Simulation summary

1. Hf₂ZrS₆ (C2/m), nanosheet, 1-layer-thick film: PBE+D3(BJ) cleavage energy 0.39 J/m2